Calculated properties

formula, space group, functional, remark, result, lab value
MgBi2, Cmcm, r2SCAN+rVV10, -, energy above the hull (EAH) 133 meV/atom; atomization energy per atom 2.34 eV per atom; N(EF) 0.41 per eV per atom; bare linear specific-heat coefficient γb 2.88 mJ/(mol K²); density 8.38 g/cm^3; heat of formation with spin-orbit effects included -0.025 eV per atom, -
Rh2Ga5, C2/c, r²SCAN, -, energy above the hull (EAH) 12 meV/atom; atomization energy per atom 4.07 eV per atom; N(EF) 0.21 per eV per atom; bare linear specific-heat coefficient γb 3.50 mJ/(mol K²); density 8.29 g/cm^3, -
Ru5Co4Ni, P4/m, PBEsol+DMFT, -, Sommerfeld coefficient γ 59.30 mJ/(mol K²), -
CaCdGe, P-62m, r²SCAN, -, 50 K vibrational entropy 14.4 J/(mol K); 100 K vibrational entropy 43.8 J/(mol K); 200 K vibrational entropy 87.3 J/(mol K); 298 K vibrational entropy 115.5 J/(mol K); 600 K vibrational entropy 166.8 J/(mol K); 1000 K vibrational entropy 204.9 J/(mol K), -
MgSc2O4, Fd-3m, r²SCAN, -, CV at 50 K 7.7 J/(mol K); CV at 100 K 37.1 J/(mol K); CV at 200 K 98.7 J/(mol K); CV at 298 K 131.6 J/(mol K); CV at 600 K 161.7 J/(mol K); CV at 1000 K 170.1 J/(mol K), -
Ca4In2N, I41/amd, r²SCAN, -, energy above the hull (EAH) 0.0 meV/atom; atomization energy per atom 3.36 eV per atom; N(EF) 0.28 per eV per atom; bare linear specific-heat coefficient γb 4.62 mJ/(mol K²); density 3.86 g/cm^3, Ca4In2N (tetragonal): density 3.82 g/cm³ (X-ray density from lattice parameters)
TbTl3, Pm-3m, r²SCAN, 4f levels left out, energy above the hull (EAH) 0.0 meV/atom; N(EF) 0.47 per eV per atom; bare linear specific-heat coefficient γb 4.40 mJ/(mol K²); density 12.14 g/cm^3; heat of formation with spin-orbit effects included -0.349 eV per atom, "formation enthalpy -34.08 kcal/mol (AuCu3 type, 298 K, DTA)"
Sr11In3Al4, Fm-3m, r²SCAN, -, energy above the hull (EAH) 4 meV/atom; atomization energy per atom 2.63 eV per atom; N(EF) 0.33 per eV per atom; bare linear specific-heat coefficient γb 13.9 mJ/(mol K²); density 3.48 g/cm^3, -
BaInSn, P6_3/mmc, r²SCAN, -, energy above the hull (EAH) 0.0 meV/atom; atomization energy per atom 3.27 eV per atom; N(EF) 0.21 per eV per atom; bare linear specific-heat coefficient γb 1.53 mJ/(mol K²); density 5.87 g/cm^3; heat of formation with spin-orbit effects included -0.706 eV per atom, -
SrMgIn6, Amm2, r²SCAN, -, energy above the hull (EAH) 85 meV/atom; atomization energy per atom 2.45 eV per atom; N(EF) 0.48 per eV per atom; bare linear specific-heat coefficient γb 8.96 mJ/(mol K²); density 6.01 g/cm^3, -
ScNiPtIn, F-43m, r²SCAN, -, energy above the hull (EAH) 45 meV/atom; atomization energy per atom 4.94 eV per atom; N(EF) 0.46 per eV per atom; bare linear specific-heat coefficient γb 4.32 mJ/(mol K²); density 10.45 g/cm^3; heat of formation with spin-orbit effects included -0.734 eV per atom, -
alpha-indium iodate (In(IO3)3), -, r²SCAN, -, 50 K vibrational entropy 44 J/(mol K); 100 K vibrational entropy 113 J/(mol K); 200 K vibrational entropy 231 J/(mol K); 298 K vibrational entropy 322 J/(mol K); 600 K vibrational entropy 517 J/(mol K); 1000 K vibrational entropy 675 J/(mol K), -